DFT results

1. Ba2Ag2Zn3 in C2/m: r²SCAN mean Bader charge on barium atoms 1.21 e, mean Bader charge on silver atoms -0.72 e, mean Bader charge on zinc atoms -0.32 e
2. Sc5NS4 in I4/mmm: r²SCAN mean Bader charge on scandium atoms 1.65 e, mean Bader charge on nitrogen atoms -1.98 e, mean Bader charge on sulfur atoms -1.57 e
3. SrIn4Ga in Cmcm: r²SCAN mean Bader charge on strontium atoms 1.34 e, mean Bader charge on indium atoms -0.22 e, mean Bader charge on gallium atoms -0.48 e
4. tetragonal GaZnAg in I4mm, tetragonal: r²SCAN mean Bader charge on silver atoms -0.32 e, mean Bader charge on zinc atoms 0.20 e, mean Bader charge on gallium atoms 0.12 e
5. orthorhombic Sn₂Ga₂Y in Cmcm, orthorhombic: r²SCAN mean Bader charge on yttrium atoms 1.55 e, mean Bader charge on gallium atoms -0.28 e, mean Bader charge on tin atoms -0.49 e
6. triclinic C₉H₁₆ClCuNO₈ in P1̄, triclinic: r2SCAN+rVV10 mean Bader charge on nitrogen atoms -1.32 e, mean Bader charge on hydrogen atoms 0.38 e, mean Bader charge on copper atoms 1.27 e, mean Bader charge on carbon atoms 0.53 e, mean Bader charge on oxygen atoms -1.25 e, mean Bader charge on chlorine atoms -0.76 e
7. rhombohedral TaLaN₂ in R3̄m, rhombohedral: r²SCAN mean Bader charge on lanthanum atoms 1.30 e, mean Bader charge on tantalum atoms 2.28 e, mean Bader charge on nitrogen atoms -1.79 e
8. In6ReO12 in R-3: r²SCAN mean Bader charge on indium atoms 1.99 e, mean Bader charge on rhenium atoms 2.90 e, mean Bader charge on oxygen atoms -1.24 e
9. cubic V₂Sc₂O₇ in Fd3̄m, cubic: r2SCAN+U mean Bader charge on scandium atoms 2.15 e, mean Bader charge on vanadium atoms 2.26 e, mean Bader charge on oxygen atoms -1.26 e
10. monoclinic C₂H₄N₄O in P2₁/c, monoclinic: r2SCAN+rVV10 mean Bader charge on carbon atoms 0.94 e, mean Bader charge on hydrogen atoms 0.30 e, mean Bader charge on oxygen atoms -1.27 e, mean Bader charge on nitrogen atoms -0.45 e
11. cubic GaMn₂S₄ in Fd3̄m, cubic: r²SCAN mean Bader charge on manganese atoms 1.34 e, mean Bader charge on gallium atoms 1.32 e, mean Bader charge on sulfur atoms -1.00 e
12. monoclinic CuSbAsO₆ in C2/c, monoclinic: r2SCAN+U mean Bader charge on copper atoms 1.36 e, mean Bader charge on antimony atoms 3.07 e, mean Bader charge on arsenic atoms 2.86 e, mean Bader charge on oxygen atoms -1.21 e
13. tetragonal Ga₄AgPd₃Y₂ in P4̄m2, tetragonal: r²SCAN mean Bader charge on yttrium atoms 1.78 e, mean Bader charge on palladium atoms -1.13 e, mean Bader charge on silver atoms -0.46 e, mean Bader charge on gallium atoms 0.07 e
14. tetragonal V₅CdTl₄O₁₅Cl in P4, tetragonal: r²SCAN mean Bader charge on thallium atoms 0.85 e, mean Bader charge on cadmium atoms 1.38 e, mean Bader charge on vanadium atoms 2.26 e, mean Bader charge on oxygen atoms -1.03 e, mean Bader charge on chlorine atoms -0.69 e
15. rhombohedral SnMn₂CdO₆ in R3, rhombohedral: r2SCAN+U mean Bader charge on cadmium atoms 1.34 e, mean Bader charge on manganese atoms 1.79 e, mean Bader charge on tin atoms 2.52 e, mean Bader charge on oxygen atoms -1.24 e
16. monoclinic Pa₆C₅H in C2/m, monoclinic: r²SCAN mean Bader charge on protactinium atoms 1.72 e, mean Bader charge on carbon atoms -1.93 e, mean Bader charge on hydrogen atoms -0.67 e
17. Sc3CoCu in Fmmm: r²SCAN mean Bader charge on scandium atoms 1.34 e, mean Bader charge on cobalt atoms -2.31 e, mean Bader charge on copper atoms -1.71 e
18. Ba2AgBi3 in Pmm2: r2SCAN+rVV10 mean Bader charge on barium atoms 1.30 e, mean Bader charge on silver atoms -0.41 e, mean Bader charge on bismuth atoms -0.73 e
19. cubic Sc₆CaSe₈ in Fm3̄m, cubic: r²SCAN mean Bader charge on calcium atoms 1.41 e, mean Bader charge on scandium atoms 1.67 e, mean Bader charge on selenium atoms -1.43 e
20. Sc7InS5 in Cmcm: r²SCAN mean Bader charge on scandium atoms 1.47 e, mean Bader charge on indium atoms -2.01 e, mean Bader charge on sulfur atoms -1.66 e
21. Mg3Ni2RhIn3 in P-62m: r²SCAN mean Bader charge on magnesium atoms 1.56 e, mean Bader charge on nickel atoms -0.82 e, mean Bader charge on rhodium atoms -2.16 e, mean Bader charge on indium atoms -0.29 e
22. orthorhombic Fr₈Sb₂Te in Immm, orthorhombic: r2SCAN+rVV10 mean Bader charge on francium atoms 0.64 e, mean Bader charge on antimony atoms -1.83 e, mean Bader charge on tellurium atoms -1.46 e
23. monoclinic Na₂Mn₂(C₂O₄)₃·2H₂O in P2₁/c, monoclinic: r2SCAN+U+rVV10 mean Bader charge on sodium atoms 0.90 e, mean Bader charge on manganese atoms 1.60 e, mean Bader charge on hydrogen atoms 0.65 e, mean Bader charge on carbon atoms 1.75 e, mean Bader charge on oxygen atoms -1.29 e
24. Na3Ba7Pd2 in Cmmm: r²SCAN mean Bader charge on sodium atoms -0.39 e, mean Bader charge on barium atoms 0.71 e, mean Bader charge on palladium atoms -1.90 e
25. Tl2WCl8 in C2/m: r2SCAN+rVV10 mean Bader charge on thallium atoms 0.79 e, mean Bader charge on tungsten atoms 2.45 e, mean Bader charge on chlorine atoms -0.50 e
26. tetragonal Mg₁₁La in I4₁/amd, tetragonal: r²SCAN mean Bader charge on lanthanum atoms 1.24 e
27. V2Cu3Ga8 in I-43d: r²SCAN mean Bader charge on vanadium atoms 0.77 e, mean Bader charge on copper atoms -0.25 e, mean Bader charge on gallium atoms -0.10 e
28. SrPt2Ga in R-3m: r²SCAN mean Bader charge on strontium atoms 1.37 e, mean Bader charge on platinum atoms -0.94 e, mean Bader charge on gallium atoms 0.51 e
29. tetragonal Ag₅ScY₄ in P4/mmm, tetragonal: r²SCAN mean Bader charge on yttrium atoms 1.59 e, mean Bader charge on scandium atoms 1.53 e, mean Bader charge on silver atoms -1.58 e
30. orthorhombic AuCu₃Zr₄ in Pmm2, orthorhombic: r²SCAN mean Bader charge on zirconium atoms 1.30 e, mean Bader charge on copper atoms -1.17 e, mean Bader charge on gold atoms -1.69 e
31. monoclinic chromium tetrafluoride in C2/c, monoclinic: r2SCAN+U+rVV10 mean Bader charge on chromium atoms 2.32 e, mean Bader charge on fluorine atoms -0.58 e
32. monoclinic Pb₈O₁₃As₂ in C2/m, monoclinic: r²SCAN mean Bader charge on lead atoms 1.33 e, mean Bader charge on arsenic atoms 2.78 e, mean Bader charge on oxygen atoms -1.25 e